Crystal; Symmetry; Theory; Magnetic moment per formula unit [μB]
Sc2Se2S; R-3m; rev-vdW-DF2; 0.00